Calculations on a $\mathrm{C_{O}}$ center in Rh2O3(II)-type Ga$_2$O$_3$ (site 8d at 0.15 0.39 0.4) with r2SCAN with HSE06 band edges (remark: further charges may be stable) yield a trap level E$_t$ − E$_v$ (+4/0) of 2.83 eV, a trap depth E$_c$ − E$_t$ (+4/0) of 1.47 eV, a trap level E$_t$ − E$_v$ (0/-1) of 2.89 eV, a trap depth E$_c$ − E$_t$ (0/-1) of 1.41 eV, a trap level E$_t$ − E$_v$ (-1/-2) of 3.80 eV and a trap depth E$_c$ − E$_t$ (-1/-2) of 0.50 eV.
With r2SCAN, we obtain for Li2YNpF8 in I-4 a magnetic moment at the Np site of 3.48 μB.
With PBEsol, we obtain for Al$_2$BaO$_7$Sb$_2$ in R32 (-2.4% uniaxial strain along [11-20]) a static dielectric constant κ of 9.3.
Calculations on AgCa$_5$Cu$_2$ in I4/mcm with r2SCAN yield a DOS at E$_F$ of 0.56 per eV per atom.
Calculations on a $\mathrm{H_{i}}$ center in tetragonal PdS with HSE06 yield a trap level E$_t$ − E$_v$ (+1/0) of 0.83 eV and a trap depth E$_c$ − E$_t$ (+1/0) of 0.02 eV.
With r2SCAN, we obtain for Cr3FeCo4 in I4/mmm (+3% biaxial strain in the (001) plane, other dimensions held) (remark: doubtful) a net spin moment of 0.00 μB per atom.
With r2SCAN, we obtain for IrNbNiRh in Pmmm a NN Nb–Ir separation of 2.68 Å and a NN Ni–Rh separation of 2.68 Å.
Calculations on GaAl in I41/amd with r2SCAN yield a 450 nm reflectance of 93 %, a 550 nm reflectance of 93 %, a 633 nm reflectance of 92 % and a 650 nm reflectance of 91 %.
Calculations on FeNiPt in Amm2 with r2SCAN yield a single-crystal elastic constant C44 of 102 GPa, a single-crystal elastic constant C55 of 93.6 GPa and a single-crystal elastic constant C66 of 123 GPa.
With r2SCAN, we obtain for As$_2$MnRh in P$\bar{3}$m1 a NN Rh–As separation of 2.53 Å and a NN Mn–As separation of 2.65 Å.
With r2SCAN, we obtain for CuIrMg$_3$ in Cmcm a 450 nm reflectance of 55 %, a 550 nm reflectance of 56 %, a 633 nm reflectance of 64 % and a 650 nm reflectance of 66 %.
Calculations on Zn3SSe2 in P3m1 with WC yield an atomic volume of 21.3 A^3/atom.
With r2SCAN+rVV10, we obtain for Mn$_2$PtSe$_6$ in C2/m a Mn a-axis RMS displacement at 298 K of 0.102 Å, a u$_{rms}$(Mn) along b at 298 K of 0.086 Å, a √⟨u_c²⟩ of Mn at 298 K of 0.103 Å, a Pt a-axis RMS displacement at 298 K of 0.094 Å, a u$_{rms}$(Pt) along b at 298 K of 0.070 Å and a √⟨u_c²⟩ of Pt at 298 K of 0.087 Å.
Calculations on ClI$_3$U in C2/m with r2SCAN+rVV10 yield an average Bader volume of U of 21.2 Å3, an average Bader volume of I of 45.5 Å3 and an average Bader volume of Cl of 33.8 Å3.
Calculations on Cu$_2$GeS$_2$Te$_2$Zn in C2 with SevenNet-l3i5+D3(BJ) (machine-learned potential) yield an E$_{form}$ of -0.29 eV per atom.
With r2SCAN, we obtain for FH$_3$MgRb$_2$ in Immm an average Bader charge of Rb of 0.80 e, an average Bader charge of Mg of 1.70 e, an average Bader charge of H of -0.79 e and an average Bader charge of F of -0.93 e.